Computed values

| Compound | Symmetry | System | Functional | Remark | Result | experiment |
|---|---|---|---|---|---|---|
| Sr2YFeO5 | Cmc21, #36 | absolute temperature 300 K | r2SCAN+U | - | lattice thermal conductivity 3.7 W/(m K); isotopically pure lattice thermal conductivity 3.7 W/(m K); lattice thermal conductivity in 100 nm grains 2.9 W/(m K); lattice thermal diffusivity 1.5 mm²/s; isochoric heat capacity 2.40 MJ/(m³ K); heat capacity weighted anharmonic linewidth percent of frequency 2.3 | - |
| V6WGe | Pm-3, #200 | - | r2SCAN | - | density of states within about 0.2 eV of the Fermi level 0.761 states/eV per atom | - |
| zinc-blende silicon carbide | - | - | TASK | - | mean electron mass 0.27 electron masses | electron mass 0.32 m_e (3C, conductivity) |
| Li2MgBr4 | Cmmm, #65 | - | PBE0 | - | theoretical smallest direct gap 6.538 eV | - |
| La2MgAlN | P4/mmm, #123 | - | r2SCAN | - | reflectance (450 nm) 49 %; reflectance (550 nm) 51 %; reflectance (633 nm) 51 %; reflectance (650 nm) 50 % | - |
| Rb2MgGeTe4 | I-42m, #121 | - | Boltzmann equation in r2SCAN+rVV10 | - | share of the lattice thermal conductivity that is tunnelling between modes at 300 K by the Boltzmann equation in r2SCAN 6.41 %; ratio of the best direction's lattice thermal conductivity to the worst's at 300 K by the Boltzmann equation in r2SCAN 2.08; lattice thermal conductivity in its worst direction at 300 K by the Boltzmann equation in r2SCAN 0.82 W/(m K); mean width of the phonons, as a share of their frequency, at 300 K by the Boltzmann equation in r2SCAN 1.99 %; mean lattice thermal conductivity in r2SCAN with dispersion forces at 300 K 1.11 W/(m K) | - |
| P63/mmc copper aluminum oxide (10-10)/I41/a barium tungstate (001) | - | - | r2SCAN+rVV10 with HSE06 band edges | - | valence offset (film less substrate) 3.07 eV; conduction offset (film less substrate) 0.359 eV | - |
| Sr2CaO3 | P-3m1, #164 | substitutional Fe impurity at the Ca site | r2SCAN with HSE06 band edges | - | emission width at 300 K (hole capture at charge 0) 0.63 eV | - |
| Na2Ni3O6 | P-1 | - | HSE06 | - | theoretical least direct gap 0.22 eV | - |
| orthorhombic iron disilicide(100) surface | - | outermost layer Fe, subsurface 4 Si, from the bulk band edges | r2SCAN | - | surface ionization energy 4.43 eV | FeSi2 (β, Cmce): surface ionisation energy 4.71 eV (n-type film, epitaxial on Si(111), photoelectron threshold) |
| Zn2VO4 | C2/m | - | r2SCAN+U and HSE06 | - | electronic permittivity 5.05; refractive index 2.25; birefringence 0.250; reflectance below the gap 0.148; electronic polarisability 10.0 Å³ per formula unit; highest polar longitudinal frequency 808 cm-1 | - |
| Co2RhGa4 | I4/mmm | - | r2SCAN | - | permittivity at 633 nm (ε1) -1.5; permittivity at 633 nm (ε2) 18 | - |
| Li4CeO4 | Cmcm, #63 | - | r2SCAN | - | energy above hull 49 meV/atom; cohesive energy 4.92 eV/atom; density 4.00 g/cm³ | - |
| Cs2ZrTe3 | Cmcm | - | r2SCAN+rVV10 | - | shear modulus 5.4 GPa; Young's modulus 14.7 GPa; Poisson ratio 0.36; density 4.64 g/cm³; hydrostatic bulk modulus 16.4 GPa; universal anisotropy index 5.9 | - |
| C2/m gallium oxide (100)/I4/mcm potassium azide (001) | - | - | r2SCAN+rVV10 | - | work of separation 0.35 J/m²; shortest distance across 2.21 Å; interface dipole 0.90 eV | - |
| melt-quenched amorphous Cu59Zr41 | - | - | r2SCAN | a learned potential made the glass | Kubo-Greenwood resistivity at 300 K 173 μΩ cm | - |